Crystal & Theory & Remark & Result \\
\hline
GaAs$_{0.875}$P$_{0.125}$/AlAs$_{0.75}$P$_{0.25}$ on GaAs(001) & HSE06 with spin–orbit coupling & - & electron barrier from the first layer into the second -0.102 eV; hole barrier from the first layer into the second 0.642 eV; calculated first layer's gap 1.40 eV; calculated second layer's gap 1.94 eV \\
InAs$_{0.9375}$Sb$_{0.0625}$/In$_{0.125}$Ga$_{0.875}$Sb on InAs$_{0.9375}$Sb$_{0.0625}$(001) & HSE06 with spin–orbit coupling & - & electron barrier from the first layer into the second 0.798 eV; hole barrier from the first layer into the second -0.555 eV; calculated first layer's gap 0.207 eV; calculated second layer's gap 0.449 eV \\
Si$_{0.59375}$Ge$_{0.40625}$/Si$_{0.40625}$Ge$_{0.59375}$ on Si$_{0.5}$Ge$_{0.5}$(001) & HSE06 with spin–orbit coupling & - & electron barrier from the first layer into the second 0.187 eV; hole barrier from the first layer into the second -0.156 eV; calculated first layer's gap 0.924 eV; calculated second layer's gap 0.955 eV \\
Ge$_{0.96875}$Sn$_{0.03125}$/Al$_{0.375}$Ga$_{0.625}$P$_{0.5}$Sb$_{0.5}$ on GaAs(110) & HSE06 with spin–orbit coupling & this method failed a lab check: barrier for electrons & electron barrier from the first layer into the second 0.029 eV \\
Zn$_{0.1875}$Cd$_{0.375}$Mg$_{0.4375}$S/Zn$_{0.125}$Cd$_{0.125}$Mg$_{0.75}$S on ZnSe(001) & HSE06 with spin–orbit coupling & - & electron barrier from the first layer into the second 0.425 eV; hole barrier from the first layer into the second 0.272 eV; calculated first layer's gap 3.180 eV; calculated second layer's gap 3.876 eV \\
Ge$_{0.875}$Sn$_{0.125}$/Si$_{0.71875}$Ge$_{0.1875}$Sn$_{0.09375}$ on Ge$_{0.9}$Sn$_{0.1}$(001) & HSE06 with spin–orbit coupling & - & electron barrier from the first layer into the second -0.275 eV; hole barrier from the first layer into the second 0.386 eV; calculated first layer's gap 0.280 eV \\
BaZr$_{0.75}$Hf$_{0.25}$O$_3$/BaSnO$_3$ on BaZr$_{0.75}$Hf$_{0.25}$O$_3$(001) & a dielectric-dependent hybrid with spin–orbit coupling & this method failed a lab check: barrier for electrons & electron barrier from the first layer into the second -2.674 eV \\
PbHfO$_3$/PbZr$_{0.75}$Hf$_{0.25}$O$_3$ on SrZr$_{0.75}$Ti$_{0.25}$O$_3$(001) & a dielectric-dependent hybrid with spin–orbit coupling & this method failed a lab check: barrier for electrons & electron barrier from the first layer into the second -0.0279 eV \\